Formula, Space group, Theory, Remark, Magnetic moment [μB/formula unit]
orthorhombic Mn8Ge2B3, Pmmn, r²SCAN, -, 0.00
KAgTa2Si4O14, P21, r²SCAN, -, 0.00
monoclinic Cs2ThTe3 (cesium thorium telluride), C2/m, r2SCAN+rVV10, -, 0.00
triclinic In2(NO2)Cl5, P1, rev-vdW-DF2, -, 0.00
tetragonal CdMnTe2 (cadmium manganese telluride), I-42d, HSE, not the ground state, 5.0
LiAlVF6, P312, r2SCAN+U, -, 0.00
BaTiW29Al4Ge2B32, P2/m, r²SCAN, -, 0.00
Na3MnCr3O8, R-3m, r2SCAN+U, -, 0.00